When CuC$_{10}$N$_2$H$_6$I$_4$Br$_2$ (P$\bar{1}$, #2) is calculated with r²SCAN+rVV10, the volume of the conventional unit cell (Z = 1) is 437.5 Å³. We ran HSE06 on Co$_5$Si$_6$ (Immm, #71) and found that its volume of the unit cell (22 atoms) is 240.2 Å³. When GeO$_8$Zr$_3$ (Pmmm, #47) is calculated with PET-MAD-S 1.6+D3(BJ) (machine-learned potential), the unit cell volume (12 atoms) is 143.5 Å³. We ran PBE on MgMnO$_2$ (Cm, #8) and found that its cell volume is 101.0 Å³ and its number of formula units Z is 2. When In$_2$N$_4$SnZn (I$\bar{4}$, #82) is calculated with r2SCAN, the unit cell volume is 232.2 Å³ and the number of atoms in the cell is 16. We ran SevenNet-0 (machine-learned potential) on cubic CZr and found that its volume of the unit cell is 105.3 Å³ and its number of formula units Z is 4. When BaO$_6$SrZr$_2$ (P4/mmm, #123) is calculated with PBE, the cell volume V is 148.1 Å³ and the number of formula units Z is 1. When CHf$_3$MoN$_3$ (Amm2, #38) is calculated with HSE06, the cell volume V is 182.4 Å³ and the number of atoms in the cell is 16. When Fe$_2$O$_6$PbTi (R3, #146) is calculated with PBEsol, the unit cell volume (hexagonal axes, 30 atoms) is 335.7 Å³. When AgAuMgSn (F$\bar{4}$3m, #216) is calculated with PET-OMAD-S (machine-learned potential), the cell volume is 303.1 Å³ and the number of atoms in the cell is 16. When alphaII-O$_5$PV is calculated with r²SCAN+rVV10, the volume of the conventional unit cell is 157.6 Å³ and the number of formula units Z is 2. We ran PBE on hexagonal Na$_3$P (P6$_3$/mmc, #194) and found that its unit cell volume is 189.1 Å³ and its number of formula units Z is 2. When PdSiZr (P$\bar{6}$2m, #189) is calculated with SG4, the cell volume V (Z = 3) is 145.1 Å³. We ran r2SCAN on OSc$_2$Sn$_2$Sr$_2$ (I4/mmm, #139) and found that its volume of the unit cell is 353.6 Å³, its number of formula units Z is 2 and its volume per atom is 25.26 Å³. We ran r²SCAN+D3(BJ) on HfSnTe4 (P3m1) and found that its volume of the conventional unit cell is 193.6 Å³ and its number of atoms in the cell is 6. We ran SOGGA on Ag$_2$HgS$_2$SnTe$_2$ (Fmm2, #42) and found that its volume of the conventional unit cell (32 atoms) is 887.5 Å³.